{"compound": "CrVO5", "space_group": "C2", "method": "r²SCAN", "cell volume (14 atoms) [Å³]": 177.5, "volume per atom [Å³]": 12.68}
{"compound": "Hf2N2Se", "space_group": "P63/mmc", "method": "LDA", "cell volume [Å³]": 142.9, "number of atoms in the cell": 10, "volume per atom [Å³]": 14.29}